Computed values

Formula, Space group, Case, Method, Remark, Result, lab value
La6PtRh2Ru, R3, -, DFT-r2SCAN, -, average volume per atom 29.8 Å^3/atom, -
"In–Sn–Si–O glass (25.6 at.% In, 8.6 at.% Sn, 3.4 at.% Si and 62.4 at.% O)", -, -, r2SCAN+rVV10, a learned potential made the glass, material density 6.47 g cm⁻³, -
rock-salt SiTe, -, -, r2SCAN+rVV10, -, calculated energy band gap 0.00 eV, "SiTe (amorphous): optical gap = 1.24 eV (mobility edge to mobility edge transition, pump-probe reflectivity)"
AsLa4Se3, Pm-3m, -, r2SCAN+rVV10, -, imaginary part of the interband dielectric function at 3 eV 3.4; imaginary part of the interband dielectric function at 5 eV 7.3, -
NiO4Pt, Cmmm, -, r2SCAN+U, -, B_0 181 GPa, -
AlFeNiTi, F-43m, -, mBEEF, -, density of electronic states g(E) within roughly 0.2 eV on either side of the Fermi level 0.355 states/eV per atom; Fermi-surface average of v_F 3.703 10⁵ m/s; spin polarization ratio near the Fermi energy 91.12 %, -
Ag2CoS3Zn, Pm, -, r2SCAN+rVV10, -, average volume per atom 17.4 Å^3/atom, -
ordered GaP0.2As0.6Sb0.2, R3m, under uniaxial strain of +2.25% in the [11-20] direction, PET-OMat-S (machine-learned potential), -, lowest zone-centre optic mode frequency (negative when imaginary) 37.79 cm^-1, -
Br3In, R-3, V_In, r2SCAN+rVV10 with HSE06 band edges, -, zero-phonon energy for electron capture at a centre of charge 0 2.00 eV; relaxation energy for electron capture in charge state 0 0.92 eV; photoluminescence peak energy for radiative recombination of a conduction-band electron with the defect in charge state 0 1.08 eV; emission FWHM at 300 K for electron capture in charge state 0 0.52 eV, -
PdS2 on WS2, -, -, HSE06 with r2SCAN's spin-orbit shift, -, calculated E_g(WS2) 2.04 eV; calculated E_g(PdS2) 2.21 eV, -
Ag2Al7, P-31m, -, DFT-r2SCAN, -, average volume per atom 16.2 Å^3/atom, -
F5GaMg, C2/c, -, DFT-r2SCAN, -, formation energy from the elements -3.24 eV atom⁻¹, -
InN6Y5, P2/m, under biaxial strain of +0.8% in the (010) plane, PET-OMat-S (machine-learned potential), without LO-TO splitting, highest optical phonon frequency at Γ 544 cm^-1, -
ordered W0.5Mo0.5S1.5Se0.5, Cm, "ultrathin sheet, 2 ML", r2SCAN+D3(BJ), -, cleaving energy 0.48 J/m², -
interface between Zn(0001) and AlF3(01−12), -, -, r2SCAN+rVV10, this method failed a lab check: a work of adhesion's change between two substrates, contact angle 124 deg, -
In3Pt2, P-3m1, -, vdW-DF2, -, formation energy from the elements -0.37 eV atom⁻¹, -
LaSbO4, P21/c, -, DFT-r2SCAN, -, hole effective mass m_h* at 9° to the [101] axis 3.0 m_0; effective mass of holes in the b direction 4.7 m_0; hole effective mass m_h* at 9° to the [10−1] axis 6.7 m_0, -
GaHgSbTe, R3m, -, DFT-HSE06, -, calculated min. direct gap 0.14 eV, -
La3O6Y, C2/m, -, the RPA on the volume (on r2SCAN's orbitals), -, V_0 (RPA) 15.64 Å^3/atom, -
P6222 TaGe2(10-10)/F-43m AlP(110) interface, -, -, r2SCAN+rVV10 with HSE06 band edges, this method failed a lab check: a barrier's change between two metals on one substrate, n-type Schottky barrier height 0.70 eV; p-type Schottky barrier height 1.57 eV, -
Rh3Sc2Sn, P-3m1, -, DFT-r2SCAN, -, electric field gradient V_zz at Sc 0.67 ×10²¹ V/m²; asymmetry parameter of the electric field gradient at Sc 0.00; magnitude of the Sc quadrupole coupling constant 3.56 MHz; position of the highest-frequency peak in the scandium NQR spectrum 0.763 MHz; electric field gradient V_zz at Sn -4.75 ×10²¹ V/m²; asymmetry parameter of the electric field gradient at Sn 0.00, -
InGeO3, P-31m, -, "the study of doping limits (r2SCAN, against HSE06's band edges)", -, E_CBM − E_pin for n-type doping -0.72 eV, -
AuKSe, Cmcm, -, r2SCAN+rVV10, -, minimum Au–Se interatomic distance 2.44 Å; minimum K–Se interatomic distance 3.28 Å, -
K3I2Br, P-3m1, -, r2SCAN+rVV10, -, effective mass of conduction electrons within the a–b plane 0.38 m_0; effective electron mass in the c direction 0.36 m_0, -
CoGe2In3Y3, P-62m, -, DFT-r2SCAN, -, formation energy from the elements -0.66 eV atom⁻¹, -
Ba3Mn2O9Ti, P63/mmc, -, DFT-HSE06, -, max. abs. magnetic moment per Mn atom (within atomic spheres) 2.62 μ_B, -
PSY, Pnma, "(100) slab, terminated by P over YS", DFT-r2SCAN, -, workfunction 3.73 eV, -
CaPdIn, Pnma, -, DFT-r2SCAN, -, ω_max 192 cm^-1; phonon band center 120 cm^-1; Debye temperature θ_D from the average phonon frequency 231 K; largest gap in the vibrational density of states (VDOS) 0 cm^-1; ZPE 22.4 meV per atom; mass-specific isochoric heat capacity at 298 K 0.278 kJ/(kg K), -
La5AgSe8, I-4, electrons, HSE06 + spin-orbit coupling, -, Seebeck coefficient S at T = 300 K and doping concentration 1e+18 cm⁻³ -438 uV/K; Seebeck coefficient S at T = 300 K and doping concentration 1e+19 cm⁻³ -246 uV/K; Seebeck coefficient S at T = 300 K and doping concentration 1e+20 cm⁻³ -89 uV/K; Seebeck coefficient S at T = 300 K and doping concentration 1e+21 cm⁻³ -47 uV/K, -
Br8CeRb2Sr, P2/m, -, r2SCAN+rVV10, -, magnitude of the Sr quadrupole coupling constant 61.4 MHz; position of the highest-frequency peak in the strontium NQR spectrum 9.94 MHz, -
Ag2Cu2NpS4, C2/m, -, r2SCAN shifted to the HSE06 gap, -, index of refraction at 589 nm for light polarized 20° from the c-axis 3.23; RI at 589 nm (vibration direction 31° from b) 3.47; refractive index at 589 nm for light polarized at 56° to a 3.67, -
Fm-3m Cu(110)/Pbcm PbO(100), -, -, r2SCAN+rVV10, -, minimum interfacial distance 2.65 Å; dipole potential step across the interface 1.22 eV, -